Simulation summary

cubic strontium manganese oxide SrMnO3 in Pm-3m by PET-OMat-S (machine-learned potential) -> unit cell volume (5 atoms) 58.31 Å³
tetragonal beryllium antimonide BeSb2 in I41/amd by r2SCAN+rVV10 -> unit cell volume (Z = 4) 309.7 Å³
monoclinic ordered NbS1.5Te0.25Se0.25 in Pm by r2SCAN+D3(BJ) -> unit cell volume 247.7 Å³, number of atoms in the cell 12, volume per atom 20.64 Å³
orthorhombic Hf-Al compound Hf2Al in Cmcm by WC -> unit cell volume (12 atoms) 234.3 Å³
tetragonal V5W15Mo2SnBi in I4mm by r²SCAN -> unit cell volume 780.5 Å³, number of atoms in the cell 48
BaMo2O5(SeO3)2 in Cmc21 by r²SCAN -> unit cell volume (Z = 4) 993.3 Å³
rhombohedral bismuth aluminum oxide BiAlO3 in R3m by GGA-PBEsol -> unit cell volume (hexagonal axes) 168.0 Å³, number of formula units Z 3, volume per atom 11.20 Å³
monoclinic KNa2B3O6 in Cc by r²SCAN -> unit cell volume (Z = 4) 575.5 Å³
YbP in Fm-3m by vdW-DF3-opt2 -> unit cell volume (8 atoms) 172.6 Å³
tetragonal europium scandium nickel boride EuScNi4B4 in P4mm by PBE+U -> unit cell volume 120.0 Å³, number of atoms in the cell 10
rhombohedral lead zinc sulfide Pb3Zn2S5 in R3m by rev-vdW-DF2 -> unit cell volume (hexagonal axes) 735.0 Å³, number of formula units Z 3
tetragonal zinc gallium aluminum selenide ZnGaAlSe4 in I-4 by r²SCAN -> unit cell volume 336.6 Å³, number of formula units Z 2, volume per atom 24.04 Å³